Computed values

1. Zr₂Ta₃C₄O [No. 166]: PBEsol with the coupling to phonons Sommerfeld coefficient γ 16.16 mJ/(mol K²)
2. Nb2MoGe2 [P4/mbm]: PBEsol with the coupling to phonons Sommerfeld coefficient γ 12.24 mJ/(mol K²)